Simulation summary

At the G0W0@r2SCAN level, orthorhombic BiMoO$_4$Cl (space group Pca2$_1$) shows a calculated band gap by G0W0 of 3.88 eV.
At the G0W0@r2SCAN level, BaSiTeO6 (space group P312) shows a calculated band gap by G0W0 of 6.51 eV.
According to G0W0@r2SCAN, rhombohedral Al$_2$CS (space group R-3m) has a calculated band gap by G0W0 of 3.84 eV.
According to G0W0@r2SCAN, GaAl4Sb5 (space group Imm2) has a calculated band gap by G0W0 of 1.78 eV. As measured, Al0.8Ga0.2Sb (alloy, F-43m) has a band gap of 1.49 eV (300 K, cast ingot, p-type 8.6e17 to 2.8e18 cm-3, optical).
At the G0W0@r2SCAN level, triclinic Li$_2$C$_2$N$_8$·2H$_2$O (space group P-1) shows a calculated band gap by G0W0 of 7.33 eV.